Calculated properties

With r²SCAN+rVV10, we obtain for Hg2Ta3Se6 [P3m1] (remark: the magnetic order is undecided) a net magnetic moment μ of 0.15 Bohr magnetons per atom.
Calculations on Ca2 P1 Sb2 Sc2 [I4/mmm] with r²SCAN+rVV10 yield a N(E_F) with SOC of 0.60 per eV per atom.
Calculations on C8H18Cu2I2N2 [P2_1/c] with r²SCAN+rVV10 shifted to the HSE06 gap yield an absorption threshold for vertical transitions at α = 1 μm⁻¹ of 4.30 eV, a theoretical excess of the optical onset over the energy gap of 0.25 eV, an absorption threshold for vertical transitions at α = 10 μm⁻¹ of 5.15 eV, an α at 589 nm (direct transitions only) of 0.00 per μm and a η_max of an ideal 0.5 μm thick solar cell (direct transitions only) of 0.0 %.
Calculations on K1 Sb1 Te2 [R-3m] with r²SCAN+rVV10 yield a bulk modulus of 31 GPa.
Calculations on C4H6N4O3S2 [P-1] with r²SCAN+rVV10 yield a Bader volume averaged over C sites of 7.8 Å^3, a Bader volume averaged over H sites of 4.1 Å^3, a Bader volume averaged over O sites of 17.9 Å^3, a Bader volume averaged over N sites of 14.3 Å^3 and a Bader volume averaged over S sites of 14.2 Å^3.
Calculations on Cu3 F12 Li4 Pb1 [Im-3] with r²SCAN+U yield an energy above the ground-state hull of 0.0 meV per atom, a mass density of 5.26 g/cm³ and a formation energy per atom including spin-orbit coupling of -2.501 eV atom⁻¹.
With HSE06, we obtain for Cl1 N1 Si1 [Pca2_1] a theoretical electronic band gap of 6.97 eV.
Calculations on Co1 O5 Pu1 Sr1 [C2/c] with r²SCAN+U yield a 3d orbital population per Co atom (occupied states) of 7.1, a DOS-weighted average of E − E_VBM over occupied Co 3d states of -2.80 eV, a 6d orbital population per Pu atom (occupied states) of 1.6, a DOS-weighted average of E − E_VBM over occupied Pu 6d states of -3.88 eV, a 5f orbital population per Pu atom (occupied states) of 4.7 and a DOS-weighted average of E − E_VBM over occupied Pu 5f states of -2.08 eV.